Calculated properties

r2SCAN+rVV10 gives Ca1 La3 Te6 Y2 [#12] a cell volume (24 atoms) of 759.4 Å³. SevenNet-0 (machine-learned potential) gives O6 V2 Y1 [#12] (remark: doubtful: it relaxed to a cell whose proportions differ from the given one's by over 8%) a cell volume (18 atoms) of 280.9 Å³. RPBE predicts that Cl1 I1 Na2 [#166] has a cell volume (hexagonal axes) of 372.9 Å³, a number of formula units Z of 3 and a volume per atom of 31.08 Å³. r2SCAN gives Ca2 H6 Ir1 [#225] a cell volume of 378.0 Å³, a number of atoms in the cell of 36 and a volume per atom of 10.50 Å³. PET-OMat-S (machine-learned potential) predicts that C2 Fe3 Ni3 [#5] has a cell volume (Z = 2) of 158.2 Å³ and a volume per atom of 9.885 Å³. PBEsol predicts that La4Al3 [P6/mmm] has a cell volume (Z = 1) of 185.3 Å³. MACE-MPA-0 (machine-learned potential) gives Se1 Sn2 Te1 [#166] a cell volume (hexagonal axes) of 360.9 Å³ and a number of formula units Z of 3. PBEsol predicts that C40 TiSi2 has a cell volume (Z = 3) of 124.8 Å³ and a volume per atom of 13.87 Å³.